Simulation summary

BiSc(BO3)2 in R-3 by r2SCAN => elastic constant C11 293 GPa, elastic constant C12 120 GPa, elastic constant C13 109 GPa, elastic constant C33 163 GPa, elastic constant C44 63.7 GPa, elastic constant C14 26.9 GPa
MgIr2Ge in P4/mmm, No. 123 by r2SCAN => elastic constant C11 335 GPa, elastic constant C12 128 GPa, elastic constant C13 188 GPa, elastic constant C33 228 GPa, elastic constant C44 94.5 GPa, elastic constant C66 123 GPa
Y2CH2 in P-3m1 by r2SCAN => elastic constant C11 210 GPa, elastic constant C12 53.5 GPa, elastic constant C13 49.1 GPa, elastic constant C33 172 GPa, elastic constant C44 65.3 GPa, elastic constant C14 3.7 GPa
AlSiAsS in P3m1, No. 156 by r2SCAN+rVV10 and r2SCAN => elastic constant C11 136 GPa, elastic constant C12 31.2 GPa, elastic constant C13 10.8 GPa, elastic constant C33 27.7 GPa, elastic constant C44 7.1 GPa, elastic constant C14 -4.4 GPa
PrB2C2 in P4/mbm, No. 127 by r2SCAN => elastic constant C11 458 GPa, elastic constant C12 178 GPa, elastic constant C13 57.2 GPa, elastic constant C33 223 GPa, elastic constant C44 99.1 GPa, elastic constant C66 181 GPa
Ba4FeTaO8 in Cmmm, No. 65 by r2SCAN+U => elastic constant C44 43.4 GPa, elastic constant C55 55.2 GPa, elastic constant C66 43.4 GPa
SrZnAl3 in I4mm, No. 107 by r2SCAN => elastic constant C11 117 GPa, elastic constant C12 28.7 GPa, elastic constant C13 34.9 GPa, elastic constant C33 124 GPa, elastic constant C44 59.6 GPa, elastic constant C66 46.5 GPa
Pd3RhTe6 in R3, No. 146 by r2SCAN => elastic constant C11 129 GPa, elastic constant C12 72.6 GPa, elastic constant C13 77.1 GPa, elastic constant C33 80.3 GPa, elastic constant C44 19.2 GPa, elastic constant C14 1.9 GPa
Tl3US4 in Cmmm, No. 65 by r2SCAN+rVV10 => elastic constant C44 16.2 GPa, elastic constant C55 30.8 GPa, elastic constant C66 19.8 GPa
Mn3(PO4)2 in P21/c, No. 14 by r2SCAN+U => elastic constant C46 -9.1 GPa
PbPtO2 in Imma, No. 74 by r2SCAN => elastic constant C11 224 GPa, elastic constant C12 85.7 GPa, elastic constant C13 88.2 GPa, elastic constant C22 152 GPa, elastic constant C23 85.9 GPa, elastic constant C33 100 GPa
La2Ni2Ga in C2/c, No. 15 by r2SCAN => elastic constant C11 102 GPa, elastic constant C12 61.7 GPa, elastic constant C13 57.5 GPa, elastic constant C22 107 GPa, elastic constant C23 63.6 GPa, elastic constant C33 116 GPa
Ba2TaMoO6 in Fm-3m, No. 225 by r2SCAN+U => elastic constant C11 336 GPa, elastic constant C12 85.7 GPa, elastic constant C44 84.6 GPa
Zn2SeS in R3m by r2SCAN => elastic constant C11 123 GPa, elastic constant C12 49.0 GPa, elastic constant C13 41.1 GPa, elastic constant C33 133 GPa, elastic constant C44 28.2 GPa, elastic constant C14 -11.9 GPa
Mn4InSnC2 in P-6m2, No. 187 by r2SCAN => elastic constant C11 236 GPa, elastic constant C12 69.7 GPa, elastic constant C13 48.8 GPa, elastic constant C33 195 GPa, elastic constant C44 38.9 GPa
ScV3O9 in C2/c by r2SCAN => elastic constant C11 55.3 GPa, elastic constant C12 22.7 GPa, elastic constant C13 11.0 GPa, elastic constant C22 80.2 GPa, elastic constant C23 29.3 GPa, elastic constant C33 57.8 GPa
clinopyroxene MnGeO3 by r2SCAN+U => elastic constant C11 192 GPa, elastic constant C12 85.3 GPa, elastic constant C13 80.6 GPa, elastic constant C22 157 GPa, elastic constant C23 93.8 GPa, elastic constant C33 227 GPa
SrYAuSe3 in Cmcm, No. 63 by r2SCAN+rVV10 => elastic constant C11 114 GPa, elastic constant C12 40.5 GPa, elastic constant C13 26.1 GPa, elastic constant C22 84.7 GPa, elastic constant C23 34.6 GPa, elastic constant C33 95.6 GPa
C4H8N2O in P21/c, No. 14 by r2SCAN+rVV10 => elastic constant C11 21.4 GPa, elastic constant C12 8.2 GPa, elastic constant C13 7.3 GPa, elastic constant C22 34.3 GPa, elastic constant C23 19.0 GPa, elastic constant C33 25.9 GPa
Cs2HgI4 in P21/m, No. 11 by r2SCAN+rVV10 => elastic constant C46 1.3 GPa
SrZnOSe in Cmc21 by r2SCAN => elastic constant C44 24.4 GPa, elastic constant C55 20.4 GPa, elastic constant C66 38.8 GPa
ZrAg9 in C2/m, No. 12 by r2SCAN => elastic constant C46 4.1 GPa
CaNi4Ge in Cmmm, No. 65 by r2SCAN => elastic constant C11 199 GPa, elastic constant C12 83.6 GPa, elastic constant C13 100 GPa, elastic constant C22 229 GPa, elastic constant C23 100 GPa, elastic constant C33 281 GPa
Mg2RuH6 in Fm-3m, No. 225 by r2SCAN => elastic constant C11 162 GPa, elastic constant C12 41.0 GPa, elastic constant C44 55.4 GPa